{"formula": "YSc2Ir", "sg": "#62", "xc": "r²SCAN", "Curie temperature (Tc) [K]": 8.9, "mean-field estimate of the ordering temperature [K]": 10, "Weiss temperature [K]": 10, "total magnon bandwidth W_mag [meV]": 58}
{"formula": "Ni2PdF6", "sg": "P-31m", "xc": "r2SCAN+U", "Curie temperature (Tc) [K]": 152, "mean-field estimate of the ordering temperature [K]": 196, "Weiss temperature [K]": -182, "total magnon bandwidth W_mag [meV]": 79, "Dsw [meV Å²]": 345, "exchange constant A [pJ/m]": 2.6}
{"formula": "Hf4Fe5Al", "sg": "#123", "xc": "r²SCAN", "Curie temperature (Tc) [K]": 576, "mean-field estimate of the ordering temperature [K]": 855}
{"formula": "Gd2VO4(AsO4)", "sg": "#119", "xc": "r²SCAN", "Curie temperature (Tc) [K]": 2.2, "mean-field estimate of the ordering temperature [K]": 3.4, "Weiss temperature [K]": -3.4, "total magnon bandwidth W_mag [meV]": 0.30}
{"formula": "Zr8Co2IrCu", "sg": "#21", "xc": "r²SCAN", "Curie temperature (Tc) [K]": 137, "mean-field estimate of the ordering temperature [K]": 220, "total magnon bandwidth W_mag [meV]": 230}